First-principles data

## KLaBaF6 (P3)
PBEsol+D3(BJ) results
remark: doubtful
lowest zone-center optical phonon frequency (negative if imaginary): 40.28 cm-1

## V6CrFe (Cmmm)
DFT-r2SCAN results
remark: metallic, and in good metals electrons carry most of the heat
K/G: 2.27
longitudinal sound velocity vL: 6.19 km s⁻¹
shear sound velocity: 3.26 km s⁻¹
average speed of sound: 3.65 km s⁻¹
Debye temperature θD: 465 K
minimum lattice contribution to the thermal conductivity: 1.3 W/m·K

## Hf2SnN (R3m, rhombohedral)
DFT-r2SCAN results
plasma frequency: 5.28 eV
root mean square (RMS) electron velocity on the Fermi surface: 7.34 ×10⁵ m/s
interconnect figure of merit ρλ: 13.3 ×10⁻¹⁶ Ω m²
min. plasma freq.: 3.18 eV
maximum plasma frequency: 6.06 eV
ρλ along the most favorable axis: 10.2 ×10⁻¹⁶ Ω m²

## Cd4Zn2Se2Te3S (P1, triclinic)
DFT-HSE06 results
calculated density: 5.472 g/cm3
avg. NN distance rNN: 2.542 Å
a-axis lattice constant: 7.092 Å
cell length b: 7.527 Å
cell length c: 7.530 Å
average bond length from Te to its 4 closest atoms: 2.784 Å

## SrBi2O4 (C2/m, monoclinic)
r²SCAN+rVV10 shifted to the HSE06 gap results
static refractive index n(0): 2.16
ε∞: 4.65
n at 589 nm: 2.24
birefringence in the long-wavelength limit: 0.100
birefringence at 589 nm: 0.124
Abbe no.: 18

## orthorhombic YAlO3, Mg(Y), in the growth environment that most promotes this defect
r²SCAN with HSE06 band edges results
formation energy with the Fermi level at midgap: -0.21 eV

## CsRbZn2Bi2 (P4mm)
MACE-MPA-0 (machine-learned potential) results
shear modulus (VRH average): 8.12 GPa
Hill-averaged Young's modulus: 20.72 GPa
elastic stiffness coefficient c11: 30.97 GPa
elastic stiffness coefficient c12: 12.33 GPa
elastic stiffness coefficient c13: 10.13 GPa
elastic stiffness coefficient c33: 17.89 GPa

## LuInOS (Cmme, orthorhombic)
r²SCAN+D3(BJ) results
E_form: -2.06 eV per atom

## ZrTiSnS6 (P3m1, trigonal), uniaxial strain ∥ [11-20]: -2%
TPSSh results
calculated smallest direct gap: 1.118 eV

## Na4HgTl3 (P-4m2)
DFT-r2SCAN results
(ρλ)_max (worst transport axis): 46.8 ×10⁻¹⁶ Ω m²

## FeU2S5 (C2/c, monoclinic)
DFT-r2SCAN results
net magnetization: 0.00 μB/atom

## K2HgSiSe4 (I-42m, tetragonal)
HSE06+BSE results
binding energy of the lowest zero-momentum exciton: 0.492 eV
photon energy of the first optically allowed exciton resonance: 2.332 eV

## podlesnoite (BaCa2(CO3)2F2), S(F)
r²SCAN with HSE06 band edges results
unpaired-spin count for q = +3: 0.00
unpaired-spin count for q = +2: 1
unpaired-spin count for q = +1: 0.00
unpaired-spin count for q = 0: 1
unpaired-spin count for q = -1: 0.00

## ScRuRhSi (F-43m, cubic)
DFT-r2SCAN results
bulk modulus B: 213 GPa

## HfRuPdGa (I-4m2, tetragonal), (100)-oriented surface, 10.5 Å thick film
WC results
calculated VBM–CBM gap: 0.00 eV

## CdZn3Se4 (Pmn2_1, orthorhombic), (230)-oriented surface
r²SCAN+rVV10 results
surface energy: 0.48 J/m²